Computed values

formula & theory & remark & result \\
\hline
C2/m MnPS3(001) covered by F-43m ZnTe(110) & r2SCAN+rVV10 with HSE06 band edges & - & valence-band offset (ZnTe minus MnPS3) 1.38 eV; conduction-band offset (ZnTe minus MnPS3) 0.432 eV \\
Pnma Ca3SiO(100) on R-3m TlSbTe2(10-14) & r2SCAN+rVV10 with HSE06 band edges & - & valence-band offset (Ca3SiO minus TlSbTe2) 0.61 eV \\
P31c Si3N4(10-10) on Cmc21 Ca3Ti2O7(100) & r2SCAN+rVV10 with HSE06 band edges & - & valence-band offset (Si3N4 minus Ca3Ti2O7) 1.57 eV; conduction-band offset (Si3N4 minus Ca3Ti2O7) 3.68 eV \\
P4/mmm TlAlF4(001) covered by P4/mbm RbAlF4(001) & r2SCAN+rVV10 with HSE06 band edges & - & valence-band offset (RbAlF4 minus TlAlF4) -2.23 eV; conduction-band offset (RbAlF4 minus TlAlF4) 2.17 eV \\
P-4m2 AlGaAs2(112) [zincblende (110)] on I-42d CuAlSe2(110), fit 2 & HSE06 & not checked against measurements & valence-band offset (AlGaAs2 minus CuAlSe2) 0.43 eV; conduction-band offset (AlGaAs2 minus CuAlSe2) -0.12 eV \\
I-42d CuInS2(101) covered by P-3m1 MgO2H2(0001) & r2SCAN+rVV10 with HSE06 band edges & - & valence-band offset (MgO2H2 minus CuInS2) 0.153 eV; conduction-band offset (MgO2H2 minus CuInS2) 5.51 eV \\
P4mm BaTiO3(100) covered by Pm-3m SrZrO3(100) & r2SCAN+rVV10 with HSE06 band edges & - & valence-band offset (SrZrO3 minus BaTiO3) -0.161 eV; conduction-band offset (SrZrO3 minus BaTiO3) 1.40 eV \\
I4/mmm Bi2O2Se(101) covered by Pnnm RuSb2(010) & r2SCAN+rVV10 with HSE06 band edges & - & valence-band offset (RuSb2 minus Bi2O2Se) 0.902 eV; conduction-band offset (RuSb2 minus Bi2O2Se) 0.476 eV \\
Ibam SiSe2(010) covered by Fm-3m SrS(100) & r2SCAN+rVV10 with HSE06 band edges & - & valence-band offset (SrS minus SiSe2) 1.30 eV; conduction-band offset (SrS minus SiSe2) 2.06 eV \\
Fd-3m Si(100) covered by I4/mmm Ba2SnO4(001) & r2SCAN+rVV10 with HSE06 band edges & - & valence-band offset (Ba2SnO4 minus Si) -3.01 eV; conduction-band offset (Ba2SnO4 minus Si) 0.300 eV \\
Pnma BiF3(010) on I4/mmm Ca4As2O(001) & r2SCAN+rVV10 with HSE06 band edges & - & valence-band offset (BiF3 minus Ca4As2O) -4.64 eV \\
Cmc21 Ag2GeS3(100) covered by Fm-3m LiI(100) & r2SCAN+rVV10 with HSE06 band edges & - & valence-band offset (LiI minus Ag2GeS3) -0.268 eV; conduction-band offset (LiI minus Ag2GeS3) 3.07 eV \\
Cmcm Gd3NbO7(100) on R-3m CaCN2(01-12) & r2SCAN+rVV10 with HSE06 band edges & 4f levels left out & valence-band offset (Gd3NbO7 minus CaCN2) -0.94 eV; conduction-band offset (Gd3NbO7 minus CaCN2) -1.54 eV \\
P42/nmc ZrO2(100) covered by Ia-3 In2O3(110) & r2SCAN+rVV10 with HSE06 band edges & - & valence-band offset (In2O3 minus ZrO2) -0.08 eV; conduction-band offset (In2O3 minus ZrO2) -3.17 eV \\
Fm-3m KF(100) on P212121 GeF2(100) & r2SCAN+rVV10 with HSE06 band edges & - & valence-band offset (KF minus GeF2) -1.99 eV; conduction-band offset (KF minus GeF2) 1.27 eV \\
C2/m Sb2AsS2(20-1) covered by Pbam PbZrO3(001) & r2SCAN+rVV10 with HSE06 band edges & - & valence-band offset (PbZrO3 minus Sb2AsS2) -2.04 eV; conduction-band offset (PbZrO3 minus Sb2AsS2) 0.89 eV \\